AlRuTiW (F4̄3m) / PBEsol / formation energy from the elements -0.16 eV per atom
Li3La (P4/mmm) / PBE+D3(BJ) (remark: doubtful: it includes the strain energy of another functional's geometry) / formation energy from the elements 0.30 eV per atom
AgSbP2S6 (P21) / r2SCAN / formation energy from the elements -0.28 eV per atom
Al4P3As (P-4m2) / PBE / formation energy from the elements -0.59 eV per atom
IrRuSiTa (C2/m) / r2SCAN / formation energy from the elements -0.64 eV per atom
Cs2Po (Fm-3m) / r2SCAN / formation energy from the elements -1.13 eV per atom
wurtzite-stannite Ag₂GeS₄Zn / r2SCAN / formation energy from the elements -0.47 eV per atom; vs expt.: Ag2GeS4Zn (phase not stated): formation enthalpy = -448.9 kJ/mol (298.15 K, from equilibrium with GeS, Ge and ZnS, extrapolated from about 500 K, EMF of galvanic cells)
C₂NTa₃ (P6₃/mmc) / PBE / formation energy from the elements -0.77 eV per atom
B₂KO₆Ta (R3̄) / r2SCAN / formation energy from the elements -2.77 eV per atom
Y2Mn3Fe (C2/m) / PBE / formation energy from the elements 0.06 eV per atom
AlRuTi₂ (P4/mmm) / SevenNet-l3i5 (machine-learned potential) / formation energy from the elements -0.58 eV per atom
AsSe₂Tl (P2₁) / r2SCAN / formation energy from the elements -0.27 eV per atom
germanium monohydride (GeH) (P6₃mc) / HSE06 / formation energy from the elements 0.09 eV per atom
AsKRu (P4/nmm) / r2SCAN / formation energy from the elements -0.47 eV per atom
Br₆TeTl₂ (P4/mnc) / r2SCAN+rVV10 / formation energy from the elements -0.68 eV per atom
Cu2BiSbS4 (Pmn21) / LDA (remark: doubtful: it includes the strain energy of another functional's geometry) / formation energy from the elements -0.36 eV per atom